Simulation summary

formula, symmetry, functional, remark, magnetic moment [μB per formula unit]
triclinic Co2NbMoO8, "P1, #1", DFT (r2SCAN), -, 0.00
orthorhombic Zr3AlC, "Cmcm, #63", DFT (r2SCAN), -, 0.00
orthorhombic Y3Pd2Ge3, "Cmcm, #63", DFT (r2SCAN), -, 0.00
tetragonal CrRu2ZnN, "P4/mmm, #123", PBEsol+SOC, another spin order may be lower, 2.23
rhombohedral KIn3Cl4, "R3m, #160", r²SCAN+rVV10, -, 0.00
MgPtBr4, P-42c, hybrid DFT (HSE06), -, 0.00
hexagonal Fe6GeAs, "P-6m2, #187", DFT (r2SCAN), -, 15.83
rhombohedral SrNiF6, "R-3, #148", r²SCAN+U, -, 0.00
orthorhombic Fe4GaAl3, "Pmmm, #47", DFT (r2SCAN), -, 0.00
cubic HfB12, "Fm-3m, #225", DFT (r2SCAN), -, 0.00
Cd2Ge2As3N, C2, DFT (r2SCAN), -, 0.00
monoclinic Nb2TcRhAs2, "P21/m, #11", DFT (r2SCAN), -, 0.00
tetragonal NiTeCl, "P42/mmc, #131", DFT (r2SCAN), the magnetic order is undecided, 0.00
InGa2UCl8, P2/m, r²SCAN+rVV10, -, 0.00
hexagonal La3AlTiTe7, "P63, #173", DFT (r2SCAN), the magnetic order is undecided, 2.00
monoclinic K2Cu(C2O4)2·4H2O, "P21/c, #14", r²SCAN+rVV10, the magnetic order is undecided, 1.00
Y2Ga7, C2/m, DFT (r2SCAN), -, 0.00
cubic LiScPb, "F-43m, #216", r²SCANh, -, 0.00
monoclinic Bi6TiO8(PO4)2, "C2, #5", hybrid DFT (HSE06), -, 0.00
rhombohedral TiP3TeO12, "R3c, #161", DFT (r2SCAN), -, 0.00
cubic ScPdCoGa, "F-43m, #216", LAK, not the ground state, 1.15
tetragonal CsTlMnCl4Br2, "I-4m2, #119", hybrid DFT (HSE06), another spin order may be lower, 3.00
tetragonal In4As3Te, "I-42m, #121", r²SCAN+rVV10, -, 0.00
rhombohedral Fe7Pd, "R-3m, #166", PBEsol+SOC, another spin order may be lower, 18.77